DFT results

1. cubic AuClLi2 (Fm-3m): PET-OMat-S (machine-learned potential) volume 18.5 Å³ per atom
2. orthorhombic BeCd3O4 (Pmn21): r2SCAN+SOC r2SCAN gap with the coupling 0.86 eV
3. hexagonal Tl (10-10)/tetragonal SrS2 (112) stack: r2SCAN+rVV10 shortest distance across 2.96 Å, interface dipole 0.50 eV
4. trigonal N3ScTi2 (P-3m1), species: O2: r2SCAN meta-GGA energy given off on taking up O2 8.04 eV per molecule, mass that the first step takes up as O2 2.6 %
5. monoclinic C8H12Cu2O8P2(0 1 1) slab (P21/c), terminated by half a plane of H, with 3 H beneath, from the bulk band edges: HSE06 hybrid DFT surface ionization energy 6.44 eV
6. trigonal AlO6ScTe (P-31c), Mg incorporated on the Sc sublattice: r2SCAN with HSE06 band edges (remark: further charges may be stable) zero phonon line (electron capture at charge 0) 4.01 eV, relaxation energy (electron capture at charge 0) 1.25 eV, mean phonon energy (electron capture at charge 0) 65 meV, lower bound on the Huang Rhys factor (electron capture at charge 0) 19.1, classical barrier to nonradiative capture (electron capture at charge 0) 1.51 eV, emission peak if radiative (electron capture at charge 0) 2.75 eV
7. monoclinic C15H11I2MnN3 (C2/c): r2SCAN+rVV10 computed least direct gap 1.36 eV, computed band gap with spin-orbit coupling 1.34 eV
8. In2Al3P5 (I-4m2), at 3 GPa: HSE06 hybrid DFT (remark: without LO-TO splitting) top optical phonon 471 cm⁻¹
9. hexagonal BBiZr2 (P63/mmc): r2SCAN meta-GGA interband ε2 (3 eV) 11, interband ε2 (5 eV) 10
10. tetragonal Ag3Ba2Ga4Sn (P-4m2): r2SCAN meta-GGA volume 24.0 Å³ per atom
11. hexagonal In3Ti3Zr (P63/m): r2SCAN meta-GGA quadrupole coupling size (Ti) 15.4 MHz, highest NQR line (Ti) 3.16 MHz, field gradient Vzz (In) 4.75 ×10²¹ V/m², field gradient's asymmetry (In) 0.09, quadrupole coupling size (In) 88.6 MHz, highest NQR line (In) 14.8 MHz
12. ZnS (P3m1), neutral S vacancy, site 1a at 0 0 0.45, S-rich: r2SCAN meta-GGA unrelaxed formation energy 4.60 eV, change of net moment 0.0 μB
13. tetragonal GeRhV (P4/nmm): r2SCAN meta-GGA field gradient Vzz (V) 0.53 ×10²¹ V/m², field gradient's asymmetry (V) 0.00, quadrupole coupling size (V) 0.668 MHz, highest NQR line (V) 0.143 MHz, field gradient Vzz (Rh) -4.11 ×10²¹ V/m², field gradient's asymmetry (Rh) 0.00
14. orthorhombic Ag2S2SnTe2Zn (Fmm2): r2SCAN+SOC (remark: The undoped crystal's own electrons and holes change the coefficient by 10 μV/K or more up to 10²⁰ per cm³ at 300 K, up to 10²⁰ at 600 K and up to 10²⁰ at 900 K, and the second set's often at heavier doping and lower temperature too. Those values hang on the overlap, and on giving electrons and holes the same relaxation time. r2SCAN can close a real gap. HSE06 gives these bands a gap of 0.24 eV) undoped conductivity over relaxation time (300 K) 2.4 ×10¹⁸ per Ω m s, undoped conductivity over relaxation time (600 K) 5.7 ×10¹⁸ per Ω m s, undoped conductivity over relaxation time (900 K) 10 ×10¹⁸ per Ω m s
15. tetragonal AgNTi2Zr (P4/mmm): r2SCAN meta-GGA magnon bandwidth 198 meV
16. Ibam SiS2(100) on R-3m Sr3P2O8(0001): r2SCAN+rVV10 with HSE06 band edges valence offset (film less substrate) -1.29 eV, conduction offset (film less substrate) -4.95 eV
17. monoclinic C2HfN2W2Zr (C2/m): HSE06 hybrid DFT density of states within about 0.4 eV of the Fermi level 0.313 states/eV per atom
18. MgAg2SiSe4 (I-42m): r2SCAN meta-GGA density 5.266 g/cm³, mean distance to the nearest neighbour 2.456 Å, lattice constant a 7.516 Å, lattice constant c 6.521 Å, mean distance from the Mg site to its 8 nearest neighbours 3.061 Å
19. tetragonal BiGa2S4 (P4/nnc): r2SCAN meta-GGA rms displacement along one axis at 298 K (Bi) 0.112 Å, rms displacement along one axis at 298 K (Ga) 0.110 Å, rms displacement along one axis at 298 K (S) 0.111 Å
20. tetragonal AlGaMgS4 (I-4), at a temperature of 300 K: r2SCAN meta-GGA cubic forces at classical thermal displacements percent of harmonic 17, four phonon percent of heat carrying phonons scattering 6, tunnelling percent of conductivity 1
21. tetragonal Ba12InSr3 (P4/mmm): r2SCAN meta-GGA nearest neighbours (Ba–Ba) 3.97 Å, nearest neighbours (Ba–In) 3.97 Å, nearest neighbours (Ba–Sr) 4.23 Å
22. hexagonal AlS7VY3 (P63): r2SCAN meta-GGA distance to the next valence band of its spin 0.26 eV
23. monoclinic Ag2As3 (C2/m): r2SCAN+SOC (remark: The undoped crystal's own electrons and holes change the coefficient by 10 μV/K or more up to 10¹⁹ per cm³ at 600 K and up to 10²⁰ at 900 K, and the second set's often at heavier doping and lower temperature too. Those values, of which some even have their sign reversed, hang on the gap, and on giving electrons and holes the same relaxation time. r2SCAN usually makes a gap too narrow. HSE06 gives these bands a gap of 0.75 eV) undoped Seebeck coefficient (300 K) -321 μV/K, undoped Seebeck coefficient (600 K) -183 μV/K, undoped Seebeck coefficient (900 K) -143 μV/K
24. amorphous W40Ni25P25B10: r2SCAN meta-GGA (remark: a learned potential made the glass) density 12.2 g/cm³
25. monoclinic CaO6Pb2Pu (P21/c): r2SCAN meta-GGA net moment 0.20 μB per atom
26. BN/SiH bilayer: r2SCAN+rVV10 with HSE06 band edges (remark: this method failed a lab check: barrier for holes) hole barrier from the lower sheet into the upper 1.13 eV
27. tetragonal Co3Ni12Pt (P4/mmm): r2SCAN meta-GGA magnetisation 1.01 T, spin polarisation at Fermi level -71 %
28. monoclinic Ca2GaNbO6 (C2/m), hole carriers: r2SCAN+SOC Seebeck coefficient at 600 K (doping 1e+18 per cm³) 737 μV/K, Seebeck coefficient at 600 K (doping 1e+19 per cm³) 539 μV/K, Seebeck coefficient at 600 K (doping 1e+20 per cm³) 343 μV/K, Seebeck coefficient at 600 K (doping 1e+21 per cm³) 167 μV/K
29. orthorhombic Co3Rb2S4(1 1 0) slab (Ibam), terminated by half a plane of Co, with 2 S and Rb beneath, from the bulk band edges: r2SCAN meta-GGA surface ionization energy 4.49 eV
30. tetragonal V2Zn3 (I4/mmm): r2SCAN meta-GGA elastic constant (C11) 216 GPa, elastic constant (C12) 32.4 GPa, elastic constant (C13) 83.3 GPa, elastic constant (C33) 194 GPa, elastic constant (C44) 106 GPa, elastic constant (C66) 21.4 GPa
31. triclinic C16H20FeN14S2 (P-1), conduction electrons: r2SCAN+SOC (remark: The electrons are so heavy that they may hop rather than move in bands, which the calculation assumes) highest power factor over relaxation time (300 K) 1.8 ×10¹⁰ W/(m K² s), highest power factor over relaxation time (600 K) 1.6 ×10¹⁰ W/(m K² s)
32. trigonal Ga2MgPd2Zr (P-3m1): r2SCAN meta-GGA field gradient Vzz (Mg) -1.10 ×10²¹ V/m², field gradient's asymmetry (Mg) 0.00, quadrupole coupling size (Mg) 5.31 MHz, highest NQR line (Mg) 1.59 MHz, field gradient Vzz (Zr) -3.42 ×10²¹ V/m², field gradient's asymmetry (Zr) 0.00